Calculated properties

At the DFT (PBE) level, Hf2TaPt3Sn3 (I-4m2) shows a magnetic moment of 0.00 μB per formula unit.